First-principles data

At the r²SCAN level, tetragonal AlMn5W2B2 [P4/mbm] shows a resistivity times mean free path along worst axis of 27.7 ×10⁻¹⁶ Ω m² and a spin polarisation of current of -2 %.
According to r²SCAN, monoclinic rubidium oxalate (Rb2C2O4) [P21/c] has an elastic constant (C44) of 9.3 GPa, an elastic constant (C55) of 10.8 GPa, an elastic constant (C66) of 11.3 GPa, an elastic constant (C15) of -2.9 GPa, an elastic constant (C25) of -0.3 GPa and an elastic constant (C35) of 0.5 GPa.
According to r²SCAN, orthorhombic SnAu2Sc [Cmcm] has an interband ε2 (3 eV) of 15 and an interband ε2 (5 eV) of 6.0.
At the r²SCAN+rVV10 level, tetragonal Sr6N2Po3 [I4/mmm] shows an electron mass (in the ab plane) of 0.44 m_e and an electron mass (along c) of 0.16 m_e.
At the r²SCAN+U shifted to the HSE06 gap level, MnV(PO4)2 [P21/m] shows a refractive index at long wavelengths of 2.06, an electronic permittivity of 4.25, a refractive index at 589 nm of 1.97, a birefringence at long wavelengths of 0.254, a birefringence at 589 nm of 0.894 and an onset of direct absorption at 1 per μm of 1.55 eV.
According to PBEsol, MgV3Fe8 [R3m] (remark: doubtful) has a magnetic moment of 0.63 μB/atom.
At the r²SCAN+rVV10 level, monoclinic metaarsenic acid (HAsO3) [P21/c] shows an electron density of states mass of 0.53 m_e, an effective density of conduction states at 300 K of 9.8e+18 per cm³, a distance to the next conduction band of 1.33 eV, a hole mass of 7.4 m_e, a hole density of states mass of 11 m_e and an effective density of valence states at 300 K of 9.6e+20 per cm³.
At the r²SCAN level, ScMg15 [P-6m2] shows a field gradient Vzz (Sc) of 0.72 ×10²¹ V/m², a field gradient's asymmetry (Sc) of 0.00, a quadrupole coupling size (Sc) of 3.82 MHz and a highest NQR line (Sc) of 0.819 MHz.
According to the study of adsorption in HSE06+D4 (starting from r²SCAN's structures), the (010) surface of Cd4TeSe3 [Pmm2] (remark: at this coverage) has an adsorption energy of H by HSE06+D4 of 0.80 eV.
According to r²SCAN+rVV10, monoclinic HgAg2ICl3 [Cm] has a hole mass (at 2° from c) of 1.1 m_e, a hole mass (along b) of 2.8 m_e and a hole mass (at 2° from the normal to the bc plane) of 3.2 m_e.
According to r²SCAN shifted to the HSE06 gap, monoclinic Y4N2Te2S [C2/m] has a refractive index at 589 nm (along b) of 2.42, a refractive index at 589 nm (nearly perpendicular to the ab plane) of 2.93 and a refractive index at 589 nm (at 6° from a) of 3.11.
According to r²SCAN, tetragonal Cr8Fe3CuS16 [P-4m2] has a field gradient Vzz (Cu) of -0.09 ×10²¹ V/m², a field gradient's asymmetry (Cu) of 0.00, a quadrupole coupling size (Cu) of 0.466 MHz and a highest NQR line (Cu) of 0.233 MHz.
According to r²SCAN with HSE06 band edges, an oxygen self-interstitial in wolframite-type zinc tungstate (remark: further charges may be stable) has a transition level above valence band (+1/0) of 1.40 eV, a transition level below conduction band (+1/0) of 2.99 eV, a transition level above valence band (0/-2) of 3.19 eV and a transition level below conduction band (0/-2) of 1.19 eV.
According to r²SCAN, monoclinic SnIn3Rh2Ca2 [Cm] has a field gradient Vzz (Sn) of 13.2 ×10²¹ V/m² and a field gradient's asymmetry (Sn) of 0.23.
At the HSE06 + SOC level, rhombohedral ZnBiO3 [R3] shows a undoped Seebeck coefficient (a, 900 K) of -422 μV/K and a undoped Seebeck coefficient (c, 900 K) of -464 μV/K.
At the r²SCAN level, tetragonal KSbBr2F4 [P42/m] shows an energy above hull of 26 meV/atom, a cohesive energy of 3.32 eV/atom, a density of 3.14 g/cm³ and a formation energy with spin-orbit coupling of -2.116 eV/atom.
According to r²SCAN+rVV10, monoclinic Bi4Zn2Sr3 [C2/m] has a field gradient Vzz (Zn) of 1.52 ×10²¹ V/m², a field gradient's asymmetry (Zn) of 0.13, a quadrupole coupling size (Zn) of 4.48 MHz and a highest NQR line (Zn) of 1.34 MHz.
According to r²SCAN, tetragonal GaIrMnV [I-4m2] has a states at the Fermi level per eV per atom of its element (V 3d) of 0.90, a states at the Fermi level per eV per atom of its element (Mn 3d) of 0.47, a states at the Fermi level per eV per atom of its element (Ir 5d) of 0.51, a states at the Fermi level per eV per atom of its element (Ga 4s) of 0.013 and a states at the Fermi level per eV per atom of its element (Ga 4p) of 0.17.
According to r²SCAN+rVV10, the hexagonal Ti(10-11)/tetragonal FePd(101) interface has a shortest distance across of 2.38 Å.
According to r²SCAN, tetragonal Ni4Nb4TaP4 [I4/m] has a reflectance (450 nm) of 50 %, a reflectance (550 nm) of 51 %, a reflectance (633 nm) of 53 % and a reflectance (650 nm) of 53 %.
According to r²SCAN, monoclinic PtMgBi2O6 [P21/c] has a calculated least direct gap with spin-orbit coupling of 1.77 eV.
According to HSE06 + SOC, Ge0.75Si0.25/Si on Ge0.75Si0.25(001) has an electron barrier from the first layer into the second of -0.693 eV, a hole barrier from the first layer into the second of 0.395 eV, a calculated first layer's gap of 0.925 eV and a calculated second layer's gap of 0.627 eV.
According to r²SCAN+rVV10 shifted to the HSE06 gap, tetragonal AlAgSiSe4 [I-4] has an onset of direct absorption at 1 per μm of 3.44 eV, a calculated onset above band gap of 0.28 eV, an onset of direct absorption at 10 per μm of 3.72 eV, a direct absorption at 589 nm of 0.00 per μm and an efficiency of an ideal solar cell 0.5 μm thick by direct absorption of 1.4 %.
At the r²SCAN+rVV10 level, orthorhombic ordered Mg0.5Zn0.5Te [Pna21] shows a volume of 30.7 Å³/atom.
According to HSE06, monoclinic GaCuBeSe3 [Cm] has a calculated smallest direct gap of 1.816 eV.
According to WC, hexagonal Mn3VNb2 [P63/mmc] (120° spin configuration) (remark: doubtful) has a volume of 13.3 Å³/atom.
According to HSE06, orthorhombic Np2SrF11 [Ibam] has a calculated band gap of 0.32 eV.
According to r²SCAN with HSE06 band edges, tellurium on the antimony site in niobium iron antimonide half-Heusler (optimal growth conditions for forming the defect) has a formation energy with Fermi level at valence band top (charge +1) of -0.20 eV and a formation energy with Fermi level at valence band top (charge 0) of 1.06 eV.
At the r²SCAN+rVV10 with HSE06 band edges level, the tetragonal HfSiO4(100)/cubic ZnTe(110) heterojunction shows a valence offset (film less substrate) of -3.90 eV and a conduction offset (film less substrate) of 1.35 eV.
According to HSE06 + SOC, InAs/AlSb0.75As0.25 on AlSb0.75As0.25(001) has an electron barrier from the first layer into the second of 1.232 eV, a hole barrier from the first layer into the second of -0.066 eV, a calculated first layer's gap of 0.307 eV and a calculated second layer's gap of 1.473 eV.
At the r²SCAN level, the (011) surface of La7GdO12 [I212121] (ending in Gd over 3 O and, on the other side, ending in LaO2 over O, 2 La, O, LaO2 and La4O6) shows a mean surface energy of 0.96 J/m², a filled surface states above valence top of 0.34 eV, an empty surface states below conduction bottom of 0.43 eV and a mean tensile surface stress averaged over directions of 0.1 N/m.
At the r²SCAN level, tetragonal Sn2Sc5As [I4/mcm] shows a magnetisation of 0.16 T and a spin polarisation at Fermi level of 62 %.